First-principles data

According to PET-MAD-S 1.6 (machine-learned potential), orthorhombic Ba-Cu-In-Sn compound BaCuInSn2 in Imm2 has an enthalpy of formation of -0.47 eV atom⁻¹.
According to r²SCAN, rhombohedral copper manganese chromium selenide (Cu3MnCr8Se16) in R3m has an enthalpy of formation of -0.76 eV atom⁻¹.
According to r²SCAN, monoclinic Ca-Co-Zn compound CaCoZn11 in C2/m has an enthalpy of formation of -0.14 eV atom⁻¹.
According to PBE+D3, rock salt rubidium fluoride in Fm-3m has an enthalpy of formation of -2.74 eV atom⁻¹. Experiment gives it a formation enthalpy of -131.8 kcal/mol (298 K).
According to r²SCAN, tetragonal Ta2O5 (tantalum(V) oxide) in I4/m has an enthalpy of formation of -3.06 eV atom⁻¹. Experiment gives Ta2O5 (β) a formation enthalpy of -489 kcal/mol (powder, 298.15 K, combustion bomb calorimetry).
According to HSE06, tetragonal Nb-Ti compound Nb7Ti in I4/mmm has an enthalpy of formation of 0.03 eV atom⁻¹.
According to r²SCAN, Sr2LaO3 in P-3m1 has an enthalpy of formation of -2.97 eV atom⁻¹.
According to r²SCAN, monoclinic AgAu2Sc6Ga3O15 in Cm has an enthalpy of formation of -2.74 eV atom⁻¹.
According to r²SCAN, hexagonal Ti-Au-Sn compound TiAuSn in P63mc has an enthalpy of formation of -0.26 eV atom⁻¹.
At the r2SCAN+rVV10 level, monoclinic C12H7FeNO3S3 in P21 shows an enthalpy of formation of -0.17 eV atom⁻¹.
According to r²SCAN, monoclinic cobalt palladium ruthenium germanide (CoPd2RuGe8) in C2 has an enthalpy of formation of -0.12 eV atom⁻¹.
At the PBEsol level, tetragonal Ta-V-Mo compound TaV2Mo5 in I4/mmm shows an enthalpy of formation of -0.11 eV atom⁻¹.
According to r²SCAN, orthorhombic calcium tin sulfide (Ca2SnS4) in Pbam has an enthalpy of formation of -1.60 eV atom⁻¹.
According to PET-OMAD-S (machine-learned potential), tetragonal Ag2AlBTe4 in I-4 has an enthalpy of formation of -0.02 eV atom⁻¹.
At the HSE06 level, hexagonal calcium strontium chloride (Ca2SrCl6) in P-62m shows an enthalpy of formation of -2.52 eV atom⁻¹.
According to r²SCAN, orthorhombic ordered ZrGe0.5Si0.5 in Amm2 has an enthalpy of formation of -0.91 eV atom⁻¹.
According to r2SCAN+U, tetragonal francium neptunium oxide (Fr4NpO5) in I4 has an enthalpy of formation of -2.17 eV atom⁻¹.
According to r²SCAN, orthorhombic Sr2NbO3N in Cmcm has an enthalpy of formation of -2.70 eV atom⁻¹.
At the r²SCAN level, Pt4AgBi in F-43m shows an enthalpy of formation of -0.05 eV atom⁻¹.
According to r²SCAN, monoclinic Y6ZnSe2S3 in C2/m has an enthalpy of formation of -1.88 eV atom⁻¹.
At the r2SCAN+rVV10 level, GdN in Fm-3m shows an enthalpy of formation of -1.86 eV atom⁻¹. When it is measured, the formation enthalpy is -331 kJ/mol (rock salt).
At the r²SCAN level, tetragonal Au-Zn compound Au3Zn in I41/acd shows an enthalpy of formation of -0.15 eV atom⁻¹.
At the r2SCAN+rVV10 level, RbGa3Br8 in C2/m shows an enthalpy of formation of -1.06 eV atom⁻¹.
According to LDA+SOC, trigonal InAl4BAs6 in P3m1 (remark: doubtful: it includes the strain energy of another functional's geometry) has an enthalpy of formation of -0.20 eV atom⁻¹.